With r²SCAN, we obtain for Zr₈NbV₁₅O₅₆ (R3) a ρ of 2.90 g/cc, an E_hull (compound itself excluded from the hull) of 8 meV per atom and a cohesive energy (E_coh) of 6.41 eV atom⁻¹.